crystal & space group & method & surface energy γ [J/m²] \\
\hline
(211) InGe14As surface & F-43m, #216 & r2SCAN & 0.88 \\
(010) MgZnO2 surface & Pmc21, #26 & r2SCAN & 1.16 \\
(102) LaPd2GeSb surface & P4/nmm, #129 & r2SCAN & 1.04 \\
(10-12) Ge2Te3 surface & P-31m, #162 & r2SCAN & 0.13 \\